Simulation summary

## rhombohedral BaSr2(PO4)2 (R-3m)
r2SCAN meta-GGA results
K/μ: 2.04
longitudinal speed of sound: 5.59 km/s
transverse acoustic velocity: 3.04 km/s
mean acoustic wave velocity: 3.39 km/s
TD: 426 K
minimum lattice thermal conductivity κ_min: 1.2 W m-1 K-1

## tetragonal LaRuSi (P4/nmm)
r2SCAN meta-GGA results
elastic stiffness constant C11: 191 GPa
elastic stiffness constant C12: 75.9 GPa
elastic stiffness constant C13: 35.1 GPa
elastic stiffness constant C33: 64.2 GPa
elastic stiffness constant C44: 22.2 GPa
elastic stiffness constant C66: 99.1 GPa